formula	symmetry	system	theory	remark	result
GaRbSbH	P3m1	(11-20)-oriented surface, 10.9 Å film	DFT-HSE06	-	surface ionisation energy 4.30 eV
In3Ga on amorphous ZrO2	-	-	r2SCAN with HSE06 band edges	a learned potential made the glass; doubtful	p-type SBH 3.86 eV
Sr6CaHf(BO3)6	R-3	N on O's site, site 18f at 0.04 0.16 0.38	DFT-HSE06	-	(+1/0) donor level above the valence band 0.77 eV; (+1/0) donor level below the conduction band 5.69 eV; (0/-1) acceptor level above the valence band 2.28 eV; (0/-1) acceptor level below the conduction band 4.19 eV
ordered CdSe0.5Te0.5	P-4m2	-	DFT-HSE06	-	computed minimum vertical band gap 1.044 eV
Y6CP2Te3	C2/m	-	DFT-r2SCAN	-	ε_1 at 633 nm 11; imaginary part of the relative permittivity at 633 nm 5.6
InAg2Au	I4/mmm	-	optB86b-vdW	-	cell volume per atom 18.3 A^3/atom
normal spinel TiMg2O4	Fd-3m	n-type conduction	HSE06 + SOC	The electrons are so heavy that they may hop rather than move in bands, which the calculation assumes	peak relaxation-time-normalized power factor at 300 K 25 ×10¹⁰ W/(m K² s); peak relaxation-time-normalized power factor at 600 K 25 ×10¹⁰ W/(m K² s); peak relaxation-time-normalized power factor at 900 K 22 ×10¹⁰ W/(m K² s)
AgCuHgSiS4	I-4	-	r2SCAN + SOC	The undoped crystal's own electrons and holes change the coefficient by 10 μV/K or more up to 10¹⁸ per cm³ at 600 K and up to 10¹⁹ at 900 K, and the second set's often at heavier doping and lower temperature too. Those values, of which some even have their sign reversed, hang on the gap, and on giving electrons and holes the same relaxation time. r2SCAN usually makes a gap too narrow. HSE06 gives these bands a gap of 1.45 eV	intrinsic Seebeck coefficient at 600 K -372 μV/K; intrinsic Seebeck coefficient at 900 K -262 μV/K